{"formula": "In2SnGeAs2", "sg": "P1", "xc": "DFT (PBEsol)", "cell volume V (6 atoms) [Å³]": 148.0}
{"formula": "La2NiZrO6", "sg": "#14", "xc": "DFT (PBE)", "cell volume (Z = 2) [Å³]": 267.4}
{"formula": "geikielite (MgTiO3)", "sg": "R-3", "xc": "rigid-ion Morse (force field)", "cell volume V (hexagonal axes) [Å³]": 317.0, "number of formula units Z": 6}
{"formula": "Cs2CaI2Cl2", "sg": "#139", "xc": "r2SCAN meta-GGA", "volume of the conventional unit cell (Z = 2) [Å³]": 657.3}
{"formula": "Nb3Sb", "sg": "Pm-3n", "xc": "DFT-LDA", "volume of the unit cell [Å³]": 140.8, "number of atoms in the cell": 8}
{"formula": "CsGa2OF5", "sg": "#109", "xc": "HSE06 hybrid DFT", "conventional cell volume [Å³]": 526.3, "number of atoms in the cell": 36}
{"formula": "Li5Co2S4Br", "sg": "#44", "xc": "PET-OMat-S (machine-learned potential)", "conventional cell volume [Å³]": 403.3, "number of atoms in the cell": 24, "volume per atom [Å³]": 16.80}
{"formula": "TaNb2O6", "sg": "#14", "xc": "r2SCAN meta-GGA", "conventional cell volume (36 atoms) [Å³]": 421.2, "volume per atom [Å³]": 11.70}
{"formula": "hydrogen bromide phase III", "sg": "#36", "xc": "r2SCAN+rVV10", "unit-cell volume [Å³]": 171.9, "number of atoms in the cell": 8}
{"formula": "AlB2-type NbB2", "sg": "P6/mmm", "xc": "DFT-LDA", "volume of the conventional unit cell [Å³]": 26.67, "number of atoms in the cell": 3}
{"formula": "PtBe2", "sg": "#139", "xc": "DFT (PBEsol)", "conventional cell volume (Z = 2) [Å³]": 61.74}
{"formula": "PbBe7S5Se3", "sg": "#156", "xc": "r2SCAN0+SOC", "unit cell volume (16 atoms) [Å³]": 273.2, "volume per atom [Å³]": 17.07}
{"formula": "MgCdTe2", "sg": "P-4m2", "xc": "r2SCANh", "volume of the unit cell [Å³]": 137.0, "number of formula units Z": 1, "volume per atom [Å³]": 34.25}
{"formula": "Cu2FeCl6", "sg": "#2", "xc": "r2SCAN+U+rVV10", "cell volume V (18 atoms) [Å³]": 434.0}
{"formula": "AgZn2GaS4", "sg": "#40", "xc": "HSE06 hybrid DFT", "volume of the unit cell (32 atoms) [Å³]": 668.5, "volume per atom [Å³]": 20.89}
{"formula": "ScWReO8", "sg": "#156", "xc": "rev-vdW-DF2", "volume of the conventional unit cell [Å³]": 182.8, "number of atoms in the cell": 11}
{"formula": "Al2PAs", "sg": "Pmn21", "xc": "PET-OMAD-S (machine-learned potential)", "volume of the unit cell (8 atoms) [Å³]": 173.0}
{"formula": "HfGeSi2O8", "sg": "#25", "xc": "rVV10", "cell volume V [Å³]": 129.2, "number of atoms in the cell": 12}
{"formula": "Al3As2Sb", "sg": "#8", "xc": "PET-MAD-S 1.6 (machine-learned potential)", "unit cell volume [Å³]": 599.8, "number of formula units Z": 4}
{"formula": "Cs2MgTe2", "sg": "#72", "xc": "r2SCAN+rVV10", "volume of the unit cell [Å³]": 884.2, "number of atoms in the cell": 20}
{"formula": "Nb3Rh", "sg": "#225", "xc": "r2SCAN meta-GGA", "unit cell volume [Å³]": 267.4, "number of formula units Z": 4, "volume per atom [Å³]": 16.71}
{"formula": "α-manganese orthosilicate", "xc": "r2SCAN+U", "unit cell volume (Z = 4) [Å³]": 325.6}
{"formula": "LiY4AlSi2", "sg": "I4/mcm", "xc": "r2SCAN meta-GGA", "unit cell volume [Å³]": 777.6, "number of atoms in the cell": 32}
{"formula": "Ba4SrCa4", "sg": "I4/mmm", "xc": "r2SCAN meta-GGA", "cell volume V [Å³]": 992.0, "number of atoms in the cell": 18, "volume per atom [Å³]": 55.11}